At the LDA level, CdAg4As2 (R-3m) shows a volume of the conventional unit cell (hexagonal axes, Z = 3) of 367.8 Å³.
According to r2SCAN, GaB$_2$N$_2$P (No. 156) has a unit cell volume of 58.65 Å³ and a number of atoms in the cell of 6.
According to r²SCAN+U, SrLa$_2$Mn$_3$O$_9$ (No. 164) has a unit cell volume of 174.6 Å³ and a number of atoms in the cell of 15.
According to r2SCAN, TiNbGaC (P-3m1) has a unit-cell volume (8 atoms) of 112.4 Å³ and a volume per atom of 14.05 Å³.